{"formula": "Cd₄TeS₃", "sg": "R3m, no. 160", "xc": "hybrid DFT (HSE06)", "computed direct band gap [eV]": 0.67, "crystallographic density D_x [g/cm^3]": 5.04, "energy above the lowest-energy combination of other phases [meV/atom]": 41}
{"formula": "K₅AsO₄F₂", "sg": "Amm2, no. 38", "xc": "hybrid DFT (HSE06)", "computed direct band gap [eV]": 5.38, "computed energy gap including spin-orbit interaction [eV]": 5.38}
{"formula": "PmCsGeBr₆", "sg": "P312, no. 149", "xc": "r2SCAN+rVV10", "remark": "4f levels left out", "computed direct band gap [eV]": 3.69}
{"formula": "Na2NpTaN4", "sg": "P2/m", "xc": "DFT (r2SCAN)", "computed direct band gap [eV]": 0.70}
{"formula": "C36H30Ge2O2", "sg": "P-1", "xc": "hybrid DFT (HSE06)", "computed direct band gap [eV]": 4.93, "computed energy gap including spin-orbit interaction [eV]": 4.93}
{"formula": "N₂H₈NaFeF₆", "sg": "Fm3̄m, no. 225", "xc": "GW (G0W0 from r2SCAN)", "computed direct band gap [eV]": 6.64, "computed energy gap including spin-orbit interaction [eV]": 6.63, "quasiparticle weight at the valence band maximum": 0.78, "renormalisation factor Z at the conduction-band minimum": 0.73}
{"formula": "chalcopyrite InLiTe₂", "sg": "I4̄2d, no. 122", "lab value": "band gap 1.46 eV (chalcopyrite)", "xc": "hybrid DFT (HSE06)", "computed direct band gap [eV]": 2.26}